Compound; Symmetry; Theory; Result
LaTiO₃Br; C2/m; r2SCAN; "mh* (∥ b) 1.4 mₑ; m* of holes at 7° from the normal to (001) 3.0 mₑ; mh* (7° from a) 4.0 mₑ"
LiScTiO4; Imma; r2SCAN; "m*h,a 1.2 mₑ; mh* along c 3.0 mₑ; mh* (∥ b) 6.3 mₑ"
BaAgSbSe₃; P2₁/m; r²SCAN+rVV10; "mh* (∥ b) 0.51 mₑ; mh* (2° from a) 3.3 mₑ; m* of holes at 2° from the normal to (001) 40 mₑ"
Na₂CaMoF₈; Pmmm; r²SCAN+U; "m*h,a 4.0 mₑ; mh* along c 9.9 mₑ; mh* (∥ b) 12 mₑ"